Calculated properties

According to r2SCAN, Ti$_6$Fe$_5$Co in Cmmm has a magnetic moment of 1.06 μB/formula unit.

According to PBEsol, YPt$_4$Be$_4$ in P4/nmm has a magnetic moment of 0.00 μB/formula unit.

At the LDA level, Co$_2$FePtNi$_2$ in P4mm (remark: another spin order may be lower) shows a magnetic moment of 7.61 μB/formula unit.

At the PBEsol level, Pd$_2$CdIn$_2$ in P$\bar{3}$m1 shows a magnetic moment of 0.00 μB/formula unit.